crystal  theory  remark  result
solid Pt₂In₃  r2SCAN meta-GGA  -  relative formation volume -8.05 %; formation enthalpy -289.5 kJ/mol; energy relative to competing phases 0.70 kJ/mol; elastic modulus 126 GPa; bulk modulus B 128 GPa; polycrystalline shear modulus 47 GPa
Ag₃Sn with 5 of 18 Ag atoms replaced by Au and 1 of 6 Sn atoms by Sb  r2SCAN meta-GGA  -  relative formation volume -5.55 %; formation enthalpy -0.0358 eV/atom; energy relative to competing phases 0.045 eV/atom
AuAl with 5 of 12 Au atoms replaced by Zn and 6 of 12 Al atoms by Ga  r2SCAN meta-GGA  it fails the test of stability  relative formation volume 2.05 %; formation enthalpy -0.159 eV/atom; energy relative to competing phases 0.13 eV/atom
solid Au₄Al  r2SCAN meta-GGA  -  relative formation volume -1.32 %; formation enthalpy -102.5 kJ/mol; energy relative to competing phases -6.0 kJ/mol
Au₂Al with 8 of 16 Au atoms replaced by Pt and 4 of 8 Al atoms by Sn  r2SCAN meta-GGA  it fails the test of stability  relative formation volume -5.86 %; formation enthalpy -0.3861 eV/atom; energy relative to competing phases 0.2072 eV/atom
PtIn2  r2SCAN meta-GGA  -  relative formation volume -3.24 %; formation enthalpy -176.1 kJ/mol; energy relative to competing phases -14.4 kJ/mol; elastic modulus 85.1 GPa; bulk modulus B 108 GPa; polycrystalline shear modulus 31 GPa
Cu₁₀Sb₃ with 2/6 of the Sb sublattice occupied by In  r2SCAN meta-GGA  -  relative formation volume -10.6 %; formation enthalpy 0.0519 eV/atom; energy relative to competing phases 0.090 eV/atom
Ni2Ga3  r2SCAN meta-GGA  -  relative formation volume -13.6 %; formation enthalpy -206.0 kJ/mol; energy relative to competing phases -20.0 kJ/mol; elastic modulus 196 GPa; bulk modulus B 144 GPa; polycrystalline shear modulus 77 GPa